First-principles data

In2AsP in P-4m2, P vacancy by r2SCAN+rVV10 with HSE06 band edges (remark: further charges may be stable) => luminescence band width at 300 K for capture of a hole by the defect with charge -1 0.24 eV
monoclinic B6F2O11Sr3 in P2_1, No. 4, Vac_O, site 2a at 0.31 0.02 0.69 by r2SCAN with HSE06 band edges (remark: further charges may be stable) => luminescence band width at 300 K for capture of a hole by the defect with charge +1 1.17 eV
cubic Al4AsSb3 in P-43m, No. 215, As_Al by HSE => FWHM at 300 K of the luminescence from electron capture by a centre of charge +1 0.20 eV
monoclinic Mg2O8Pt3 in C2/m, No. 12, F_O, site 4i at 0.4 0 0.63 by r2SCAN with HSE06 band edges (remark: further charges may be stable) => FWHM at 300 K of the luminescence from electron capture by a centre of charge +1 0.53 eV
orthorhombic GaMg2N4Sb in Pmn2_1, No. 31, Vac_Sb by r2SCAN with HSE06 band edges => FWHM at 300 K of the luminescence from electron capture by a centre of charge +3 0.47 eV
Cu2CdGeSe3S in Cm, Ge vacancy by r2SCAN with HSE06 band edges => FWHM at 300 K of the luminescence from electron capture by a centre of charge +2 0.25 eV
tetragonal Bi4F13K in I-4, No. 82, Mg_Bi by r2SCAN with HSE06 band edges (remark: further charges may be stable) => FWHM at 300 K of the luminescence from electron capture by a centre of charge 0 0.99 eV
defect chalcopyrite Al2CdTe4, Mg_Al, site 2c at 0 0.5 0.25 by r2SCAN+rVV10 with HSE06 band edges (remark: further charges may be stable) => FWHM at 300 K of the luminescence from electron capture by a centre of charge 0 0.37 eV
monoclinic BaBi2O4 in C2/m, No. 12, Vac_O, site 4i at 0.34 0 0.58 by r2SCAN+rVV10 with HSE06 band edges => luminescence band width at 300 K for capture of a hole by the defect with charge 0 0.44 eV